Computed values

- Li$_{4}$SeS$_{3}$ (space group P3m1, No. 156): DFT-LDA cell volume 127.7 Å³, number of atoms in the cell 8
- VWN$_{2}$ (space group Imm2, No. 44): PET-OMat-S (machine-learned potential) unit cell volume 76.05 Å³, number of formula units Z 2
- CdZn2O3 (space group R3): DFT (r2SCAN) cell volume (hexagonal axes) 477.4 Å³, number of formula units Z 6, volume per atom 13.26 Å³
- La$_{3}$Pd$_{4}$Si$_{4}$ (space group Immm, No. 71): PET-OMAD-S (machine-learned potential) cell volume V 433.7 Å³, number of atoms in the cell 22
- RhIrO$_{4}$ (space group Cmmm, No. 65): PET-OMat-S (machine-learned potential) unit cell volume 129.8 Å³, number of formula units Z 2, volume per atom 10.82 Å³
- In$_{2}$GaN$_{2}$As (space group Imm2, No. 44): MACE-MPA-0 (machine-learned potential) conventional cell volume 215.9 Å³, number of atoms in the cell 12
- alpha-GeTe: PET-OMAD-S (machine-learned potential) unit cell volume (hexagonal axes) 156.5 Å³, number of formula units Z 3
- Ba$_{6}$ZrO$_{8}$ (space group Fm$\bar{3}$m, No. 225): DFT (r2SCAN) cell volume 1251 Å³, number of atoms in the cell 60
- Cs$_{2}$MnSnCl$_{6}$ (space group Fm$\bar{3}$m, No. 225): DFT (r2SCAN) unit cell volume (40 atoms) 1211 Å³
- Cu2Te (space group C2/m): r2SCAN+rVV10 unit cell volume (Z = 4) 225.1 Å³
- Ca$_{2}$Zr$_{7}$O$_{16}$ (space group P$\bar{1}$, No. 2): DFT (r2SCAN) conventional cell volume 306.8 Å³, number of atoms in the cell 25
- Mg$_{6}$In$_{2}$O (space group P4/mmm, No. 123): hybrid DFT (HSE06) cell volume 173.5 Å³, number of atoms in the cell 9
- Au6Ag5In (space group Immm): DFT (PBEsol) unit cell volume 410.6 Å³, number of atoms in the cell 24
- Ca2AuCu4As3 (space group P-4m2): DFT (PBEsol) conventional cell volume (Z = 1) 173.3 Å³
- Ti$_{4}$CoPd (space group P4/mmm, No. 123): DFT (r2SCAN) volume of the conventional unit cell (6 atoms) 91.01 Å³
- Li$_{2}$ZnCdAs$_{2}$ (space group P$\bar{4}$m2, No. 115): PET-OMAD-S (machine-learned potential) volume of the unit cell 111.1 Å³, number of formula units Z 1